Simulation summary

hexagonal boron nitride (0001)/rhombohedral GST124(0001) heterojunction by r2SCAN+rVV10 with HSE06 band edges -> valence offset (film less substrate) -2.00 eV
ZrTi6Bi6 in P6/mmm by r²SCAN -> field gradient Vzz (Zr) -9.14 ×10²¹ V/m², field gradient's asymmetry (Zr) 0.00, quadrupole coupling size (Zr) 38.9 MHz, highest NQR line (Zr) 11.7 MHz, field gradient Vzz (Ti) -4.69 ×10²¹ V/m², field gradient's asymmetry (Ti) 0.88
Pd6Pt2Sn in C2/m by r²SCAN -> elastic constant (C44) 62.1 GPa, elastic constant (C55) 84.3 GPa, elastic constant (C66) 78.4 GPa, elastic constant (C15) -2.1 GPa, elastic constant (C25) -0.4 GPa, elastic constant (C35) 1.2 GPa
Ta2PdSe2S4 in C2/m by r2SCAN+rVV10 -> interband ε2 (0.5 eV) 8.4, interband ε2 (0.75 eV) 5.7, interband ε2 (1 eV) 12, interband ε2 (1.25 eV) 4.1, interband ε2 (1.5 eV) 3.8, interband ε2 (2 eV) 6.6
(In0.25La0.75)2O3 in Ia-3, randomly mixed alloy by HSE -> calculated band gap with spin-orbit coupling 4.07 eV
MnPt3Zn2 in P4/mmm by r²SCAN -> states at the Fermi level per eV per atom of its element (Mn 3d) 0.20, states at the Fermi level per eV per atom of its element (Pt 5d) 0.15, states at the Fermi level per eV per atom of its element (Zn 3d) 0.008
K3Sc(PO4)2 in P-3 by r²SCAN -> formation energy -2.79 eV/atom
K2Li3GaO4 in P21/c by r²SCAN -> elastic constant (C44) 37.0 GPa, elastic constant (C55) 38.4 GPa, elastic constant (C66) 38.9 GPa, elastic constant (C15) 0.0 GPa, elastic constant (C25) 5.2 GPa, elastic constant (C35) -11.6 GPa
LaBi in Fm-3m by r2SCAN+rVV10 -> interband ε2 (3 eV) 12, interband ε2 (5 eV) 10
K3Pa2PuSe6 in C2/m by r2SCAN+rVV10 -> electron mass (along a) 4.6 m_e, electron mass (along b) 4.7 m_e
hexagonal ZnTiO3 by r²SCAN -> band edge's slope at 300 K (valence edge at a fixed lattice) 0.32 meV/K, band edge's zero point shift (valence edge at a fixed lattice) 258 meV, band edge's shift at 300 K (valence edge at a fixed lattice) 301 meV
tetragonal InGaAs2(112) [zincblende (110)]/tetragonal AlInAs2(112) [zincblende (110)] heterojunction, coincidence cell 2 by r2SCAN+rVV10 (remark: not checked against measurements) -> valence offset (film less substrate) 0.26 eV, conduction offset (film less substrate) -0.64 eV
Y2PdO4 in Pbca, at 600 K by r²SCAN -> cubic forces at classical thermal displacements percent of harmonic 22, four phonon percent of heat carrying phonons scattering 15, tunnelling percent of conductivity 16
SiC in P42/mnm, -0.8% biaxial strain in the (001) plane by r²SCAN -> strain normal to the (001) plane 0.259 %
Sc4SeS5 in C2/m by r2SCAN+rVV10 -> density 3.19 g/cm³, energy above competing phases 97 meV/atom, cohesive energy 5.57 eV/atom
As4Se4 (010) surface in P21/c by r2SCAN+rVV10 -> surface semilocal electron affinity 4.15 eV, surface semilocal ionisation energy 5.24 eV
Ti3PdZn6 in P21/m by r²SCAN -> nearest neighbours (Pd–Zn) 2.61 Å, nearest neighbours (Zn–Zn) 2.64 Å, nearest neighbours (Ti–Zn) 2.70 Å
alpha-EuB2O4, 300 K by r²SCAN -> cubic forces at classical thermal displacements percent of harmonic 14
Fe4CoAl5 in P4/mmm by PBEsol+DMFT -> largest lasting moment of a d shell in the paramagnet 0.607 μB, largest instantaneous moment of a d shell 1.733 μB, mass enhancement of the quasiparticles 1.694
crystalline TiVN2/amorphous hafnium oxide stack, interfacial oxygen 4.5 nm⁻² by r²SCAN (remark: a learned potential made the glass; this method failed its lab check) -> effective work function 5.364 eV
Li2Ca3PuO6 in C2/m by r²SCAN -> mean electron effective mass 22.00 m_e
monoclinic niobium pentoxide (100)/cubic boron arsenide (110) by r2SCAN+rVV10 -> work of separation 1.45 J/m², shortest distance across 1.43 Å, interface dipole -0.26 eV
Nb5Fe3 in P4/mmm by r²SCAN -> largest atomic moment 2.09 μB, magnetisation 0.31 T, size of the spin polarisation at Fermi level 16 %, lead of parallel spins over the best other order 17.7 meV per magnetic atom
C12H14N2O5 in P-1 by r2SCAN+rVV10 -> volume 8.8 Å³/atom